First-principles data

alpha-quartz SiO2 (P3221), C on Si's site
functional: HSE06 hybrid DFT
remark: shallow levels aren't counted
highest thermodynamically stable charge state: 1 e

cubic Laves phase Pd<sub>2</sub>Ca
functional: r2SCAN meta-GGA
free-carrier plasma frequency: 3.8 eV
root-mean-square Fermi velocity: 0.41 ×10⁶ m/s
D(E<sub>F</sub>) including both spins: 0.63 per eV per atom
total e–ph coupling constant: 0.23
transport EPC parameter: 0.31
phonon energy at which the cumulative transport electron-phonon coupling reaches half its total: 10 meV

WFeLaSrO<sub>6</sub> (P2<sub>1</sub>/m)
functional: r²SCAN+U
volumetric mass density: 7.17 g/cc
ΔE vs. competing phases: 57 meV/atom

Gd2Mg3Ni2 (Cmmm)
functional: r2SCAN meta-GGA
maximum ρλ over the transport axes: 26.0 ×10⁻¹⁶ Ω m²

Gd2O2BrCl (P4mm)
functional: r²SCAN+rVV10
Weiss temperature θ<sub>W</sub>: -23 K

PbLiBrCl<sub>2</sub> (Cmcm)
functional: r²SCAN+rVV10
E_above_hull: 52 meV/atom
cohesive energy: 3.33 eV/atom
volumetric mass density: 4.74 g/cc
heat of formation with spin-orbit effects included: -1.503 eV/atom

monolayer tungsten disulfide stacked on monolayer In2Se3-tet
functional: r²SCAN+rVV10 with HSE06 band edges
remark: this method failed a lab check: barrier for holes
VBM of In<sub>2</sub>Se<sub>3</sub>-tet relative to WS<sub>2</sub>: 0.371 eV

Ti<sub>3</sub>N (R-3c)
functional: r2SCAN meta-GGA
imaginary dielectric function ε<sub>2</sub> (interband only) at 0.5 eV: 33
imaginary dielectric function ε<sub>2</sub> (interband only) at 0.75 eV: 35
imaginary dielectric function ε<sub>2</sub> (interband only) at 1 eV: 33
imaginary dielectric function ε<sub>2</sub> (interband only) at 1.25 eV: 31
imaginary dielectric function ε<sub>2</sub> (interband only) at 1.5 eV: 25
imaginary dielectric function ε<sub>2</sub> (interband only) at 2 eV: 22

ZrSrSe<sub>3</sub> (Pnma)
functional: r²SCAN+SOC
remark: The undoped crystal's own electrons and holes change the coefficient by 10 μV/K or more up to 10¹⁸ per cm³ at 600 K and up to 10¹⁹ at 900 K, and the second set's often at heavier doping and lower temperature too. Those values hang on the gap, and on giving electrons and holes the same relaxation time. r2SCAN usually makes a gap too narrow. HSE06 gives these bands a gap of 0.69 eV
undoped Seebeck coefficient at 300 K: 88 uV/K
undoped Seebeck coefficient at 600 K: 28 uV/K
undoped Seebeck coefficient at 900 K: 8 uV/K

CrAuS2 (R-3m, No. 166)
functional: r2SCAN meta-GGA
rms vibrational amplitude of gold along a single axis at T = 0 K: 0.041 Å
rms vibrational amplitude of chromium along a single axis at T = 0 K: 0.040 Å
rms vibrational amplitude of sulfur along a single axis at T = 0 K: 0.045 Å

Al<sub>2</sub>Ba<sub>3</sub>Ge<sub>3</sub> (Cmcm)
functional: r2SCAN meta-GGA
imaginary dielectric function ε<sub>2</sub> (interband only) at 0.5 eV: 16
imaginary dielectric function ε<sub>2</sub> (interband only) at 0.75 eV: 10
imaginary dielectric function ε<sub>2</sub> (interband only) at 1 eV: 11
imaginary dielectric function ε<sub>2</sub> (interband only) at 1.25 eV: 15
imaginary dielectric function ε<sub>2</sub> (interband only) at 1.5 eV: 17
imaginary dielectric function ε<sub>2</sub> (interband only) at 2 eV: 19

CuC<sub>4</sub>N<sub>2</sub>H<sub>4</sub>Cl<sub>2</sub> (C2/m), 2D sheet, 1 layer
functional: HISS
surface electron affinity (EA): 3.82 eV